creedite (Ca3Al2(SO4)(OH)2F8·2H2O) | r2SCAN meta-GGA | elastic modulus c44 39.0 GPa | elastic modulus c55 35.3 GPa | elastic modulus c66 19.2 GPa | elastic modulus c15 -13.9 GPa | elastic modulus c25 -0.8 GPa | elastic modulus c35 -9.2 GPa